First-principles data

With r²SCAN+rVV10, we obtain for YOF (01-12) (R-3m) on top of Mo (111) (Im-3m) (remark: this method missed its lab check) an out-of-plane static dielectric constant of the film material (bulk value) of 12.1 and a bulk electronic dielectric constant of the film material normal to the interface of 3.31.